Calculated properties

crystal & space group & method & remark & result \\
\hline
amorphous Si$_{19.7}$Al$_{18.2}$O$_{52.8}$N$_{9.3}$ & - & a learned potential & - & ρ 2.651 g/cm³; number of atoms per unit volume 79.052 atoms/nm³; average cation coordination number 4.145 \\
perovskite GdGaO$_3$(110)/ε-ZnO$_2$H$_2$(101) heterojunction & - & r²SCAN+rVV10 with HSE06 band edges & 4f levels left out & valence band step from the substrate to the film 0.48 eV; conduction band step from the substrate to the film 1.38 eV \\
Zr4InN2 & Cmcm & r2SCAN meta-GGA & - & average QTAIM atomic volume of Zr 15.3 Å3; average QTAIM atomic volume of In 28.1 Å3; average QTAIM atomic volume of N 13.4 Å3 \\
CaZn2(OH)6·2H2O & P21/c & r2SCAN meta-GGA & - & energy above the hull (EAH) 0.0 meV per atom; cohesive energy E$_c$ 3.83 eV per atom; mass density 2.65 g/cm³ \\
K$_2$NaLuF$_6$ & I4/m & SevenNet-l3i5 (machine-learned potential) & - & min. optical phonon freq. at Γ (imag. as negative) -44.85 1/cm \\
Cu$_2$CrSe$_4$ & I$\bar{4}$2m & PBEsol+DMFT & - & largest persistent d-electron local moment in the paramagnet 0.118 μB; largest instantaneous d-shell magnetic moment 1.916 μB \\
AgAu$_5$Si & P4/mmm & r2SCAN meta-GGA & - & G 27.2 GPa; elastic modulus 76.5 GPa; lateral contraction ratio ν 0.41; mass density 15.1 g/cm³; bulk modulus 138 GPa; elastic anisotropy index Aᵁ 0.10 \\
Sc$_6$FeCoAg$_4$ & Amm2 & SevenNet-0 (machine-learned potential) & - & atomic volume 18.6 Å3/atom \\